We ran r2SCAN+rVV10 on a neutral bromine monovacancy (V_{Br}) (site 2 of 2) in Sc7NiBr12 (R-3, no. 148) (40-atom host supercell, chemical potentials taken from the elemental phases) (remark: doubtful: it includes the strain energy of another functional's geometry) and found that its energy of formation is 4.2 eV.
We ran MACE-MPA-0 (machine-learned potential) on Y2ScCu3O6 (C2/m, no. 12) and found that its compression modulus is 118 GPa.
When the La4Mg7Ge6 (100) surface (C2/m, no. 12) (top layer a half-occupied layer of Mg, then Mg and Mg) is calculated with r2SCAN, the outward displacement of the outermost Mg atoms relative to the slab centre is -0.21 Å.
When La2TmInO6 (P21/c) is calculated with r2SCAN shifted to the HSE06 gap, the n (λ = 589 nm, E nearly ⊥ ab) is 2.02, the refractive index n_b at 589 nm is 2.05 and the index of refraction at 589 nm along a principal axis tilted 4° from a is 2.06.